Computed values

CuGaSTe (space group I212121)
functional: DFT-PBEsol
conventional cell volume: 356.3 Å³
number of formula units Z: 4

Fe-Pd-Ni compound FePd₂Ni (space group #10)
functional: vdW-DF-C09
conventional cell volume (Z = 1): 52.13 Å³

Mn₂OTe (space group #123)
functional: DFT-r2SCAN
conventional cell volume (4 atoms): 71.24 Å³

Ga2SeS (space group P-6m2)
functional: DFT (LDA)
conventional cell volume: 177.8 Å³
number of formula units Z: 2